DFT results

According to r²SCAN, In3AlP4 (space group P-43m) has an elastic stiffness constant C11 of 107 GPa, an elastic stiffness constant C12 of 57.1 GPa and an elastic stiffness constant C44 of 49.9 GPa.
At the r2SCAN+rVV10 level, Li4MnSn2Se7 (lithium manganese tin selenide) (space group Cc) shows an elastic stiffness constant C46 of 0.1 GPa.
According to r²SCAN, Mg2Co3As (magnesium cobalt arsenide) (space group R-3m) has an elastic stiffness constant C11 of 220 GPa, an elastic stiffness constant C12 of 67.0 GPa, an elastic stiffness constant C13 of 62.8 GPa, an elastic stiffness constant C33 of 249 GPa, an elastic stiffness constant C44 of 69.3 GPa and an elastic stiffness constant C14 of 17.9 GPa.
According to r2SCAN+rVV10, barium trisulfide (space group Aea2) has an elastic stiffness constant C44 of 1.6 GPa, an elastic stiffness constant C55 of 5.4 GPa and an elastic stiffness constant C66 of 16.1 GPa.
According to r²SCAN, the Ce-Au-Al compound CeAuAl (space group Pnma) has an elastic stiffness constant C44 of 44.9 GPa, an elastic stiffness constant C55 of 28.8 GPa and an elastic stiffness constant C66 of 26.9 GPa.
At the r2SCAN+rVV10 level, MnGe2Te4 (space group R-3m) shows an elastic stiffness constant C11 of 85.6 GPa, an elastic stiffness constant C12 of 25.4 GPa, an elastic stiffness constant C13 of 17.1 GPa, an elastic stiffness constant C33 of 43.7 GPa, an elastic stiffness constant C44 of 12.3 GPa and an elastic stiffness constant C14 of -1.2 GPa.
According to r²SCAN, KZn(CO3)F (space group P-6c2) has an elastic stiffness constant C11 of 103 GPa, an elastic stiffness constant C12 of 45.0 GPa, an elastic stiffness constant C13 of 41.6 GPa, an elastic stiffness constant C33 of 97.0 GPa and an elastic stiffness constant C44 of 15.9 GPa.
At the r²SCAN level, Zr2Pd2Cu2InAl (space group P-4m2) shows an elastic stiffness constant C11 of 221 GPa, an elastic stiffness constant C12 of 85.3 GPa, an elastic stiffness constant C13 of 130 GPa, an elastic stiffness constant C33 of 177 GPa, an elastic stiffness constant C44 of 66.4 GPa and an elastic stiffness constant C66 of 23.0 GPa.
According to r2SCAN+rVV10, C8H18BrLiN2O4 (space group Fdd2) has an elastic stiffness constant C11 of 26.0 GPa, an elastic stiffness constant C12 of 10.3 GPa, an elastic stiffness constant C13 of 16.6 GPa, an elastic stiffness constant C22 of 34.0 GPa, an elastic stiffness constant C23 of 6.8 GPa and an elastic stiffness constant C33 of 17.2 GPa.
At the r2SCAN+rVV10 level, NbW3S8 (space group Pmm2) shows an elastic stiffness constant C11 of 240 GPa, an elastic stiffness constant C12 of 9.4 GPa, an elastic stiffness constant C13 of 58.9 GPa, an elastic stiffness constant C22 of 56.3 GPa, an elastic stiffness constant C23 of 9.6 GPa and an elastic stiffness constant C33 of 238 GPa.
According to r²SCAN, La2ScRhO6 (lanthanum scandium rhodium oxide) (space group P21/c) has an elastic stiffness constant C11 of 277 GPa, an elastic stiffness constant C12 of 164 GPa, an elastic stiffness constant C13 of 120 GPa, an elastic stiffness constant C22 of 241 GPa, an elastic stiffness constant C23 of 105 GPa and an elastic stiffness constant C33 of 326 GPa.
According to r²SCAN, the Y-Sc-Al compound Y3ScAl8 (space group R3m) has an elastic stiffness constant C11 of 178 GPa, an elastic stiffness constant C12 of 39.8 GPa, an elastic stiffness constant C13 of 44.4 GPa, an elastic stiffness constant C33 of 173 GPa, an elastic stiffness constant C44 of 73.6 GPa and an elastic stiffness constant C14 of 6.1 GPa.
According to r²SCAN, the La-Co-Cu compound La2CoCu3 (space group Pmm2) has an elastic stiffness constant C11 of 83.0 GPa, an elastic stiffness constant C12 of 49.8 GPa, an elastic stiffness constant C13 of 53.7 GPa, an elastic stiffness constant C22 of 106 GPa, an elastic stiffness constant C23 of 72.5 GPa and an elastic stiffness constant C33 of 112 GPa.
At the r2SCAN+rVV10 level, K5CuSb2 (space group R-3m) shows an elastic stiffness constant C11 of 35.6 GPa, an elastic stiffness constant C12 of 13.8 GPa, an elastic stiffness constant C13 of 4.4 GPa, an elastic stiffness constant C33 of 49.8 GPa, an elastic stiffness constant C44 of 1.7 GPa and an elastic stiffness constant C14 of 2.2 GPa.
According to r²SCAN, the Mg-Au compound Mg5Au (space group Cmcm) has an elastic stiffness constant C11 of 48.8 GPa, an elastic stiffness constant C12 of 27.7 GPa, an elastic stiffness constant C13 of 41.9 GPa, an elastic stiffness constant C22 of 88.0 GPa, an elastic stiffness constant C23 of 41.5 GPa and an elastic stiffness constant C33 of 72.8 GPa.
According to r²SCAN, Cu3CrS4 (copper chromium sulfide) (space group P-43m) has an elastic stiffness constant C11 of 86.7 GPa, an elastic stiffness constant C12 of 24.7 GPa and an elastic stiffness constant C44 of 18.6 GPa.
At the r²SCAN level, the Ba-In-Ga compound Ba2InGa3 (space group Cm) shows an elastic stiffness constant C44 of 33.2 GPa, an elastic stiffness constant C55 of 18.9 GPa, an elastic stiffness constant C66 of 34.1 GPa, an elastic stiffness constant C15 of 8.3 GPa, an elastic stiffness constant C25 of -1.8 GPa and an elastic stiffness constant C35 of 7.7 GPa.
According to r²SCAN, Sm2RuGe2 (samarium ruthenium germanide) (space group C2/m) has an elastic stiffness constant C46 of -2.5 GPa.
At the r²SCAN level, Lu3Y13O24 (lutetium yttrium oxide) (space group C2) shows an elastic stiffness constant C44 of 77.0 GPa, an elastic stiffness constant C55 of 56.6 GPa, an elastic stiffness constant C66 of 75.3 GPa, an elastic stiffness constant C15 of 0.2 GPa, an elastic stiffness constant C25 of 0.0 GPa and an elastic stiffness constant C35 of 0.3 GPa.
According to r2SCAN+rVV10, rubidium hexachloroplatinate(IV) (space group Fm-3m) has an elastic stiffness constant C11 of 30.1 GPa, an elastic stiffness constant C12 of 14.1 GPa and an elastic stiffness constant C44 of 13.7 GPa.
At the r²SCAN level, Hf2WSi2 (hafnium tungsten silicide) (space group P4/mbm) shows an elastic stiffness constant C11 of 353 GPa, an elastic stiffness constant C12 of 140 GPa, an elastic stiffness constant C13 of 118 GPa, an elastic stiffness constant C33 of 281 GPa, an elastic stiffness constant C44 of 154 GPa and an elastic stiffness constant C66 of 130 GPa.
According to r2SCAN+rVV10, Ge5AsTe4 (space group I4/mmm) has an elastic stiffness constant C11 of 102 GPa, an elastic stiffness constant C12 of 64.3 GPa, an elastic stiffness constant C13 of 10.0 GPa, an elastic stiffness constant C33 of 82.3 GPa, an elastic stiffness constant C44 of 9.9 GPa and an elastic stiffness constant C66 of 56.5 GPa.
At the r2SCAN+rVV10 level, MoO3 (space group Pc) (remark: elastically unstable) shows an elastic stiffness constant C11 of 54.9 GPa, an elastic stiffness constant C12 of -10.7 GPa, an elastic stiffness constant C13 of 41.2 GPa, an elastic stiffness constant C22 of 113 GPa, an elastic stiffness constant C23 of 55.0 GPa and an elastic stiffness constant C33 of 194 GPa.
According to r²SCAN, Ti3Ni4As4 (space group Pm) has an elastic stiffness constant C11 of 222 GPa, an elastic stiffness constant C12 of 104 GPa, an elastic stiffness constant C13 of 97.9 GPa, an elastic stiffness constant C22 of 238 GPa, an elastic stiffness constant C23 of 116 GPa and an elastic stiffness constant C33 of 286 GPa.